r2SCAN predicts that Pd₄SrSi₄ (I4/m) (remark: −0.55 eV on another face) has an adsorption energy of CO by r2SCAN of -1.17 eV.
r2SCAN gives the (001) face of NpAs₂ (neptunium diarsenide) (P4/nmm) an adsorption energy of CO by r2SCAN of -0.80 eV, an adsorption energy of C by r2SCAN of 3.38 eV and an adsorption energy of C less that of CO by r2SCAN of 4.18 eV.